Computed values

At the DFT-r2SCAN level, FeRhPd in I4mm, no. 107 shows a ΔE_hull of 79 meV atom⁻¹, a cohesive energy per atom of 4.84 eV per atom, a density of states at the Fermi energy of 0.57 per eV per atom, a bare electronic specific heat coefficient γ of 4.02 mJ/(mol K²) and a crystallographic density D_x of 10.5 g/cc.
According to DFT-r2SCAN, Zr5Si2As2 in Cmce, no. 64 has a ΔE_hull of 0.0 meV atom⁻¹, a cohesive energy per atom of 5.97 eV per atom, a density of states at the Fermi energy of 0.31 per eV per atom, a bare electronic specific heat coefficient γ of 6.66 mJ/(mol K²) and a crystallographic density D_x of 6.40 g/cc.
At the DFT-r2SCAN level, Hf5In3 in P4/mmm shows a ΔE_hull of 0.0 meV atom⁻¹, a cohesive energy per atom of 5.11 eV per atom, a density of states at the Fermi energy of 0.77 per eV per atom, a bare electronic specific heat coefficient γ of 14.64 mJ/(mol K²), a crystallographic density D_x of 11.75 g/cc and a formation energy per atom including spin-orbit coupling of -0.233 eV per atom.
According to DFT-r2SCAN, HfPdZn in P4/mmm, no. 123 has a ΔE_hull of 37 meV atom⁻¹, a cohesive energy per atom of 4.53 eV per atom, a density of states at the Fermi energy of 0.29 per eV per atom, a bare electronic specific heat coefficient γ of 2.04 mJ/(mol K²), a crystallographic density D_x of 11.73 g/cc and a formation energy per atom including spin-orbit coupling of -0.547 eV per atom.
At the DFT-r2SCAN level, PuPt2Si2 in P4/nmm, no. 129 shows a ΔE_hull of 0.0 meV atom⁻¹, a cohesive energy per atom of 5.84 eV per atom, a density of states at the Fermi energy of 0.80 per eV per atom, a bare electronic specific heat coefficient γ of 9.45 mJ/(mol K²), a crystallographic density D_x of 13.11 g/cc and a formation energy per atom including spin-orbit coupling of -1.035 eV per atom.
According to r²SCAN+rVV10, Rb3Ce2PaTe6 in C2/m has a ΔE_hull of 11 meV atom⁻¹, a cohesive energy per atom of 4.24 eV per atom, a density of states at the Fermi energy of 0.66 per eV per atom, a bare electronic specific heat coefficient γ of 18.7 mJ/(mol K²), a crystallographic density D_x of 5.39 g/cc and a formation energy per atom including spin-orbit coupling of -1.473 eV per atom.
According to r²SCAN+rVV10, CrGeSe4 in C2/m has a ΔE_hull of 90 meV atom⁻¹, a cohesive energy per atom of 3.51 eV per atom, a density of states at the Fermi energy of 0.43 per eV per atom, a bare electronic specific heat coefficient γ of 6.12 mJ/(mol K²) and a crystallographic density D_x of 5.60 g/cc.
At the DFT-r2SCAN level, TiTa8Nb2 in C2/m, no. 12 shows a ΔE_hull of 29 meV atom⁻¹, a cohesive energy per atom of 7.36 eV per atom, a density of states at the Fermi energy of 1.35 per eV per atom, a bare electronic specific heat coefficient γ of 35.0 mJ/(mol K²), a crystallographic density D_x of 14.13 g/cc and a formation energy per atom including spin-orbit coupling of 0.018 eV per atom.